Computed values

- PtMnSe4 [P2/m]: DFT (PBEsol) (remark: not the ground state) magnetic moment 0.48 Bohr magnetons per atom
- GeSbF5 [P1]: r²SCAN+rVV10 and r²SCAN (remark: signs depend on the cell's orientation) piezoelectric charge coefficient d31 8.8 pC/N, piezoelectric charge coefficient d32 -8.7 pC/N, piezoelectric charge coefficient d33 -30.7 pC/N, piezoelectric charge coefficient d34 17.1 pC/N, piezoelectric charge coefficient d35 2.6 pC/N, piezoelectric charge coefficient d36 -0.1 pC/N
- (40-1) PdV2Se6 surface [C2/m]: r²SCAN+rVV10 E_surf 0.30 J m⁻²
- ScCoRhSi2 [I-4m2]: r2SCAN meta-GGA shear modulus μ 92.1 GPa, tensile modulus 235 GPa, Poisson's coefficient ν 0.27, crystal density 6.04 g/cm³, bulk modulus of elasticity 173 GPa, universal anisotropy index (5G_V/G_R + K_V/K_R − 6) 0.19
- Sr2SeS2 [C2/m], on the lattice of Ba2SeS2: r2SCAN meta-GGA softest optical mode frequency at q = 0 (negative if unstable) -71.25 cm⁻¹, average high-frequency dielectric constant 5.389, zero-frequency electronic refractive index (directional average) 2.321
- NiAs-type SnCu, +4.5% shear strain between [0001] and [11-20]: HSE06 hybrid DFT calculated bandgap 0.00 eV
- LaNi4Ge2 [R-3m]: r2SCAN meta-GGA d_NN(Ni–Ge) 2.33 Å, d_NN(La–Ge) 3.11 Å
- K(HF)(H2PO4) [P21/c], valence-band holes: HSE06 + spin-orbit coupling (remark: The holes are so heavy that they may hop rather than move in bands, which the calculation assumes) thermopower at 300 K for a doping level of 1e+18 cm⁻³ 730 μV K⁻¹, thermopower at 300 K for a doping level of 1e+19 cm⁻³ 531 μV K⁻¹, thermopower at 300 K for a doping level of 1e+20 cm⁻³ 333 μV K⁻¹, thermopower at 300 K for a doping level of 1e+21 cm⁻³ 138 μV K⁻¹
- Tl6TeO12 [R-3]: r2SCAN meta-GGA E_f -0.89 eV/atom
- CsCl-type PdLi [Pm-3m]: DFT (PBEsol) N(E) within ~0.2 eV of E_F 0.355 states/eV per atom, average v_F 7.580 10⁵ m/s
- τ-manganese aluminum [P4/mmm], +0.5% uniaxial strain along [100]: DFT (PBEsol) magnetic moment 1.14 Bohr magnetons per atom
- Pca21 HfO2(210) on Cm ScAl3N4(010) [wurtzite (11-20)]: r²SCAN+rVV10 with HSE06 band edges valence band discontinuity ΔE_v (positive if higher in HfO2) -1.61 eV, conduction band discontinuity ΔE_c (positive if higher in HfO2) -0.61 eV